[DFT-r2SCAN] Cs2K3OsO6 (C2/m): mh* along b = 9.1 m0, mh* (6° from a*) = 13 m0, hole effective mass at 6° from the c axis = 50 m0
[r²SCAN+U+rVV10] CuFeBr4 (C2221): mh* along b = 3.5 m0, hole effective mass along a = 4.6 m0, mh* (∥ c) = 12 m0
[r²SCAN+U] MgSc2VO6 (P1, #1): hole mass mh at 10 degrees from [111] = 7.7 m0, hole mass mh at 18 degrees from [01−1] = 12 m0
[r²SCAN+rVV10] Rb2PtBr3Cl (Amm2, #38): hole effective mass along a = 2.8 m0, mh* (∥ c) = 30 m0, mh* along b = 34 m0
[r²SCAN+U] KMg2FeAlSi3O12 (P1, #1): hole effective mass along a = 1.5 m0
[DFT-r2SCAN] Ba3Si6O12N2 (P-3, #147): valence-band hole effective mass within the ab plane = 3.5 m0, mh* (∥ c) = 2.4 m0
[DFT-r2SCAN] La3O4Br (Cmcm, #63): mh* along b = 3.0 m0, mh* (∥ c) = 4.0 m0, hole effective mass along a = 12 m0
[DFT-r2SCAN] BaMo2O4(PO4)2 (P21/c): hole effective mass along a = 5.2 m0, mh* along b = 10 m0
[DFT-r2SCAN] Ba2MgC6O6N6 (R-3, #148): valence-band hole effective mass within the ab plane = 8.8 m0, mh* (∥ c) = 13 m0
[DFT-r2SCAN] NaAgPuS3 (P2_1/m, #11): hole mass mh at 7 degrees from [101] = 0.76 m0, mh* along b = 1.2 m0, valence-band hole effective mass at an angle of 21° to a = 7.0 m0
[DFT-r2SCAN] Li4(OH)3I (P21/m): mh* along b = 4.2 m0, valence-band hole effective mass at an angle of 23° to a = 6.7 m0, hole mass mh at 14 degrees from [101] = 27 m0
[r²SCAN+rVV10] K3SmAc2Te6 (C2/m, #12): hole mass mh at 22 degrees from [101] = 0.58 m0, mh* along b = 0.63 m0, hole mass mh at 19 degrees from [10−1] = 2.2 m0
[DFT-r2SCAN] Zn6O(BO3)3(OH) (R3c, #161): valence-band hole effective mass within the ab plane = 4.2 m0, mh* (∥ c) = 2.2 m0
[DFT-r2SCAN] K2CuF4 (Cmce, #64): mh* along b = 3.0 m0, mh* (∥ c) = 3.0 m0
[DFT-r2SCAN] KHoCr2O8 (P-3m1): valence-band hole effective mass within the ab plane = 2.2 m0, mh* (∥ c) = 33 m0
[DFT-r2SCAN] BeCdSn2P4 (I-4, #82): valence-band hole effective mass within the ab plane = 0.35 m0, mh* (∥ c) = 0.44 m0
[DFT-r2SCAN] AgH2As3O9 (P-1, #2): hole mass mh at 10 degrees from [11−1] = 7.9 m0, hole mass mh at 27 degrees from [011] = 15 m0, hole mass mh at 19 degrees from [101] = 41 m0
[DFT-r2SCAN] 2H-CuInO2: valence-band hole effective mass within the ab plane = 2.3 m0, mh* (∥ c) = 8.0 m0
[DFT-r2SCAN] NaLiPuO3 (P2_1/m, #11): mh* along b = 0.82 m0, hole mass mh at 6 degrees from [101] = 44 m0
[DFT-r2SCAN] Tl2Cr2O7 (P-1, #2): hole mass mh at 12 degrees from [101] = 1.2 m0, hole mass mh at 2 degrees from [011] = 3.2 m0, hole mass mh at 16 degrees from [11−1] = 7.5 m0
[DFT-r2SCAN] RbInHfF6 (P-31c, #163): valence-band hole effective mass within the ab plane = 3.0 m0, mh* (∥ c) = 0.53 m0
[r²SCAN+rVV10] CsTl2NbS4 (I-42m, #121): valence-band hole effective mass within the ab plane = 0.60 m0, mh* (∥ c) = 2.0 m0
[r²SCAN+rVV10] SrHfCl6 (R-3, #148): valence-band hole effective mass within the ab plane = 8.5 m0, mh* (∥ c) = 5.4 m0
[DFT-r2SCAN] ilmenite-type NaMgCl3: valence-band hole effective mass within the ab plane = 6.3 m0, mh* (∥ c) = 6.0 m0